Computed values

According to DFT-HSE06, the H-F pair (H_i–F_O) in zircon-type ZrSiO4 (remark: shallow levels aren't counted) has a most positive stable charge state of 2 e and a lowest charge at which the defect is stable of -2 e. At the DFT-HSE06 level, Y on Zr's site in monoclinic ZrO2 [P21/c] (remark: the host may rearrange around Y_Zr(+1); shallow levels aren't counted) shows a most positive stable charge state of 1 e.